Simulation summary

At the r2SCAN0 level, Al3U [Pm-3m] shows a U spin moment of 2.49 μB.